| compound | method | median optical transition energy [eV] |
|---|---|---|
| cubic lanthanum aluminate | r2SCAN | 9.509 |